Calculated properties

compound  space group  method  result
Pd2VSe4  C2/m  r2SCAN  logarithmic derivative of the magnetic moment with respect to volume 1.29; K 79.4 GPa
orthorhombic CaZn<sub>2</sub>In  Pmma, #51  r2SCAN  ε<sub>2</sub>^inter(0.5 eV) 39; ε<sub>2</sub>^inter(0.75 eV) 36; ε<sub>2</sub>^inter(1 eV) 33; ε<sub>2</sub>^inter(1.25 eV) 33; ε<sub>2</sub>^inter(1.5 eV) 34; ε<sub>2</sub>^inter(2 eV) 25